Calculated properties

When free holes in β-K$_{2}$Te$_{2}$ (space group No. 194) is calculated with r2SCAN with spin–orbit coupling (remark: The undoped crystal's own electrons and holes change the coefficient by 10 μV/K or more up to 10¹⁹ per cm³ at 900 K, and the second set's often at heavier doping and lower temperature too. Those values hang on the gap, and on giving electrons and holes the same relaxation time. r2SCAN usually makes a gap too narrow. HSE06 gives these bands a gap of 1.19 eV), the thermoelectric power (TEP) at 300 K with doping of 1e+18 per cubic centimetre is 434 μV/K, the thermoelectric power (TEP) at 300 K with doping of 1e+19 per cubic centimetre is 243 μV/K and the thermoelectric power (TEP) at 300 K with doping of 1e+20 per cubic centimetre is 91 μV/K.
We ran r2SCAN on YCu$_{10}$Zn$_{2}$ (space group No. 69) and found that its shortest Cu–Cu bond length is 2.41 angstrom, its shortest Zn–Zn bond length is 2.41 angstrom and its nearest-neighbour Y–Cu distance is 3.01 angstrom.
When BaPbCl$_{4}$(101) surface (space group No. 123) (16.3 Å thick) is calculated with LDA, the surface ionisation energy is 7.21 eV.
When Y$_{6}$CoBr$_{10}$ (space group No. 2) is calculated with r2SCAN+rVV10, the m*$_{DOS}$ (electrons) is 11 m_0, the effective density of states for electrons at T = 300 K is 8.6e+20 cm^-3, the CB1–CB2 separation within the CBM spin channel is 0.48 eV, the m$_{h}$* is 3.4 m_0, the hole DOS mass m$_{dh}$ is 2.8 m_0 and the VB effective density of states at 300 K is 1.2e+20 cm^-3.
We ran PBEsol+D3 on Ca$_{2}$HgP$_{2}$ (space group No. 139) and found that its ΔH$_{f}$ is -0.81 eV per atom.
We ran r2SCAN+rVV10 on LaAuTe$_{2}$ (space group No. 57) and found that its rms vibrational amplitude of lanthanum along a single axis at T = 298 K is 0.107 angstrom, its rms vibrational amplitude of gold along a single axis at T = 298 K is 0.141 angstrom and its rms vibrational amplitude of tellurium along a single axis at T = 298 K is 0.106 angstrom.
When Cu$_{3}$O$_{4}$ (space group No. 14) is calculated with r2SCAN, the Cu-3d N(E$_{F}$) per eV per Cu atom is 0.36 and the O-2p N(E$_{F}$) per eV per O atom is 0.31.
When LuIr$_{2}$ (space group No. 227) is calculated with r2SCAN, the current spin polarisation (positive for majority spin) is 0.00 %, the smallest unscreened plasma frequency for any polarisation direction is 2.71 eV, the plasma frequency maximized over polarization directions is 2.71 eV, the resistivity scaling figure of merit ρ$_{0}$ × λ is 21.9 10⁻¹⁶ Ω m², the ρλ along the best axis is 21.9 10⁻¹⁶ Ω m² and the resistivity scaling figure of merit ρ$_{0}$ × λ (worst axis) is 21.9 10⁻¹⁶ Ω m².
We ran r2SCAN on ScRh$_{3}$Al$_{2}$ (space group No. 123) and found that its EFG tensor eigenvalue V$_{zz}$ for Sc is 0.49 ×10²¹ V/m², its scandium electric field gradient (EFG) asymmetry parameter is 0.00, its size of the Sc NMR quadrupolar coupling C$_{Q}$ is 2.62 MHz, its highest zero-field quadrupole resonance frequency of the Sc nuclei is 0.562 MHz, its EFG tensor eigenvalue V$_{zz}$ for Al is -0.50 ×10²¹ V/m² and its aluminum electric field gradient (EFG) asymmetry parameter is 0.00.
We ran r2SCAN on the (010) surface of CuCdGaS3 (space group Cm) (ending in CuCdGaS3 over CuCdGaS3, from the bulk band edges) and found that its surface ionisation energy is 4.99 eV.
We ran r2SCAN on Sc$_{4}$As$_{3}$Se (space group No. 65) and found that its EFG tensor eigenvalue V$_{zz}$ for Se is -0.90 ×10²¹ V/m² and its selenium electric field gradient (EFG) asymmetry parameter is 0.29.
When Zn$_{2}$HgSe$_{2}$Te (space group No. 8) is calculated with LDA, the lowest optical-branch frequency at the BZ center (negative for an imaginary mode) is 20.53 1/cm.
We ran r2SCAN+rVV10 on Rb$_{5}$IBr$_{4}$ (space group No. 71) and found that its m*$_{DOS}$ (electrons) is 0.37 m_0, its effective density of states for electrons at T = 300 K is 5.7e+18 cm^-3, its energy offset of the second conduction band from the first is 1.12 eV, its m$_{h}$* is 2.9 m_0, its hole DOS mass m$_{dh}$ is 4.6 m_0 and its VB effective density of states at 300 K is 2.5e+20 cm^-3.
We ran r2SCAN+U shifted to the HSE06 gap on Sr$_{2}$Ni(BO$_{3}$)$_{2}$ (space group No. 12) and found that its direct absorption onset at α = 1 μm⁻¹ is 5.64 eV, its computed absorption edge offset above E$_{g}$ is 0.21 eV, its direct absorption onset at α = 10 μm⁻¹ is 5.82 eV, its direct-transition absorption coefficient α(589 nm) is 0.00 per μm and its photovoltaic efficiency limit of a 0.5 μm film from direct optical transitions is 0.0 %.
We ran r2SCAN on Zr$_{6}$CuSn$_{2}$ (space group No. 189) and found that its mean imaginary part of the interband dielectric function from 800 to 2500 nm is 30.
When Sr2NiGa (space group R3m) is calculated with r2SCAN+rVV10, the interlayer sliding barrier is 0.86 meV/Å^2 and the interlayer sliding barrier (at the harder gap if there are two) is 0.86 meV/Å^2.